Simulation summary

r2SCAN gives the (110) surface of Cs2RbFeF6 (space group Fm-3m) (6.5 Å film) a surface ionization energy of 5.65 eV.
r2SCAN+rVV10 predicts that Y₂LaAs₂ (space group No. 127) has a field gradient's asymmetry (As) of 0.58, a quadrupole coupling size (As) of 29.9 MHz and a highest NQR line (As) of 15.8 MHz.
r2SCAN gives Mn₅V₃Ti₄ (space group No. 38) a mean Bader basin volume (Ti) of 11.5 Å³, a mean Bader basin volume (V) of 14.0 Å³ and a mean Bader basin volume (Mn) of 16.4 Å³.
r2SCAN gives Ca₂K₃Cl₇ (space group No. 36) a magnetic moment of 0.00 μB/atom.
MS2 gives ordered LiIn₀.₅Ga₀.₅S₀.₅Se₁.₅ (space group No. 1) a theoretical smallest direct gap of 2.509 eV.
r2SCAN gives InAuCu₂S₄ (space group No. 121) an interband ε2 (0.5 eV) of 39, an interband ε2 (0.75 eV) of 20, an interband ε2 (1 eV) of 8.1, an interband ε2 (1.25 eV) of 3.2, an interband ε2 (1.5 eV) of 1.3 and an interband ε2 (2 eV) of 0.54.
r2SCAN gives LiAcMgSe3 (space group P21/m) a formation energy of -1.79 eV/atom.
r2SCAN gives RuCoLa₄ (space group No. 14) a field gradient Vzz (Co) of -3.94 ×10²¹ V/m², a field gradient's asymmetry (Co) of 0.62, a quadrupole coupling size (Co) of 40.0 MHz, a highest NQR line (Co) of 8.22 MHz, a field gradient Vzz (Ru) of -3.76 ×10²¹ V/m² and a field gradient's asymmetry (Ru) of 0.73.